When the LaGaO3/KTaO3 heterojunction grown on KTaO3(001) is calculated with a dielectric-dependent hybrid with spin–orbit coupling (remark: this method failed a lab check: barrier for electrons), the E_c(KTaO3) - E_c(LaGaO3) is -1.746 eV.
When the AlAs0.375Sb0.625/In0.9375Ga0.0625As heterojunction grown on GaSb(001) is calculated with HSE06 with spin–orbit coupling, the E_c(In0.9375Ga0.0625As) - E_c(AlAs0.375Sb0.625) is -1.139 eV, the E_v(AlAs0.375Sb0.625) - E_v(In0.9375Ga0.0625As) is 0.053 eV, the calculated energy gap of AlAs0.375Sb0.625 is 1.326 eV and the calculated energy gap of In0.9375Ga0.0625As is 0.241 eV.
When β-Al1.5Ga0.5O3/β-Al0.75Ga1.25O3 on β-Al0.75Ga1.25O3(010) is calculated with a dielectric-dependent hybrid with spin–orbit coupling, the E_c(β-Al0.75Ga1.25O3) - E_c(β-Al1.5Ga0.5O3) is -0.731 eV, the calculated energy gap of β-Al1.5Ga0.5O3 is 6.861 eV and the calculated energy gap of β-Al0.75Ga1.25O3 is 5.973 eV.
When the Cd0.9375Mg0.0625S0.5Se0.5/Hg0.25Mg0.75S0.625Te0.375 heterojunction grown on MgSe0.8125Te0.1875(001) is calculated with HSE06 with spin–orbit coupling, the E_c(Hg0.25Mg0.75S0.625Te0.375) - E_c(Cd0.9375Mg0.0625S0.5Se0.5) is 0.499 eV, the E_v(Cd0.9375Mg0.0625S0.5Se0.5) - E_v(Hg0.25Mg0.75S0.625Te0.375) is -0.402 eV, the calculated energy gap of Cd0.9375Mg0.0625S0.5Se0.5 is 1.778 eV and the calculated energy gap of Hg0.25Mg0.75S0.625Te0.375 is 1.875 eV.
When the In0.3125Al0.6875P/AlP heterojunction grown on In0.4375Al0.5625P(001) is calculated with HSE06 with spin–orbit coupling, the E_c(AlP) - E_c(In0.3125Al0.6875P) is -0.288 eV, the E_v(In0.3125Al0.6875P) - E_v(AlP) is 0.0878 eV, the calculated energy gap of In0.3125Al0.6875P is 2.09 eV and the calculated energy gap of AlP is 1.89 eV.
When the Si0.375Ge0.625/Si0.65625Ge0.3125Sn0.03125 heterojunction grown on Si(001) is calculated with HSE06 with spin–orbit coupling, the E_c(Si0.65625Ge0.3125Sn0.03125) - E_c(Si0.375Ge0.625) is -0.139 eV, the E_v(Si0.375Ge0.625) - E_v(Si0.65625Ge0.3125Sn0.03125) is 0.210 eV, the calculated energy gap of Si0.375Ge0.625 is 0.693 eV and the calculated energy gap of Si0.65625Ge0.3125Sn0.03125 is 0.764 eV.
When GaAs/In0.75Al0.25P on GaAs(001) is calculated with HSE06 with spin–orbit coupling, the E_c(In0.75Al0.25P) - E_c(GaAs) is 0.198 eV, the E_v(GaAs) - E_v(In0.75Al0.25P) is 0.501 eV, the calculated energy gap of GaAs is 1.304 eV and the calculated energy gap of In0.75Al0.25P is 2.002 eV.
When the In0.0625Al0.1875Ga0.75N/Al0.0625Ga0.9375N heterojunction grown on GaN(0001) is calculated with HSE06 with spin–orbit coupling, the E_c(Al0.0625Ga0.9375N) - E_c(In0.0625Al0.1875Ga0.75N) is 0.0346 eV, the calculated energy gap of In0.0625Al0.1875Ga0.75N is 3.31 eV and the calculated energy gap of Al0.0625Ga0.9375N is 3.35 eV.
When Al0.1875Ga0.8125N/In0.0625Al0.0625Ga0.875N on Al0.1875Ga0.8125N(0001) is calculated with HSE06 with spin–orbit coupling, the E_c(In0.0625Al0.0625Ga0.875N) - E_c(Al0.1875Ga0.8125N) is -0.321 eV, the calculated energy gap of Al0.1875Ga0.8125N is 3.60 eV and the calculated energy gap of In0.0625Al0.0625Ga0.875N is 3.09 eV.
We ran a dielectric-dependent hybrid with spin–orbit coupling on the β-Al0.25Ga1.75O3/β-Al1.5In0.5O3 heterojunction grown on β-Al0.75Ga1.25O3(001) and found that its E_c(β-Al1.5In0.5O3) - E_c(β-Al0.25Ga1.75O3) is 0.526 eV, its calculated energy gap of β-Al0.25Ga1.75O3 is 5.41 eV and its calculated energy gap of β-Al1.5In0.5O3 is 6.15 eV.
We ran HSE06 with spin–orbit coupling on the InAs0.25P0.75/In0.625Al0.375As heterojunction grown on InP(001) and found that its E_c(In0.625Al0.375As) - E_c(InAs0.25P0.75) is 0.171 eV, its E_v(InAs0.25P0.75) - E_v(In0.625Al0.375As) is -0.116 eV, its calculated energy gap of InAs0.25P0.75 is 1.094 eV and its calculated energy gap of In0.625Al0.375As is 1.149 eV.
We ran HSE06 with spin–orbit coupling on the Al0.25Ga0.75P/GaP heterojunction grown on GaAs0.125P0.875(001) and found that its E_c(GaP) - E_c(Al0.25Ga0.75P) is 0.106 eV, its E_v(Al0.25Ga0.75P) - E_v(GaP) is -0.157 eV, its calculated energy gap of Al0.25Ga0.75P is 2.203 eV and its calculated energy gap of GaP is 2.152 eV.